Computed values

Hf2TiVSi4 in Pmm2, no. 25 was studied in DFT (PBEsol), where its unit cell volume equals 123.0 Å³, its number of atoms in the cell equals 8 and its volume per atom equals 15.38 Å³.
Within r2SCAN+rVV10, Rb2Cu2ZrS4 in C2/m, no. 12 is found to have a unit cell volume (18 atoms) of 387.5 Å³.
Within r2SCAN+rVV10, TiVS3Se in Cm, no. 8 is found to have a unit cell volume (Z = 2) of 230.5 Å³.
beta′-Ni2TiAl was studied in revPBE+D3, where its unit cell volume (Z = 4) equals 193.9 Å³.
Cd4TeS3 in P-43m was studied in r2SCAN+rVV10, where its unit cell volume equals 217.8 Å³ and its number of atoms in the cell equals 8.
ZnPb4S4Se in P1, no. 1 was studied in DFT (PBEsol), where its unit cell volume (Z = 1) equals 249.1 Å³.
Within rVV10, CuSn3O4 in Amm2 is found to have a unit cell volume (Z = 2) of 292.0 Å³ and a volume per atom of 18.25 Å³.
Within PET-OMAD-S (machine-learned potential), CuInSe2 in P3m1, no. 156 is found to have a unit cell volume (Z = 1) of 96.08 Å³ and a volume per atom of 24.02 Å³.